Computed values

1. Bi2O3 in R3m: r2SCAN unit cell volume (hexagonal axes, 45 atoms) 1227 Å³, volume per atom 27.26 Å³
2. 1T-PtTe2: r2SCAN unit cell volume 77.82 Å³, number of atoms in the cell 3
3. rhombohedral Sn3PtSe2S6 in R-3m: PBEsol unit cell volume (hexagonal axes) 843.8 Å³, number of formula units Z 3
4. Heusler Ni2MgSn: r2SCAN unit cell volume (Z = 4) 228.2 Å³, volume per atom 14.26 Å³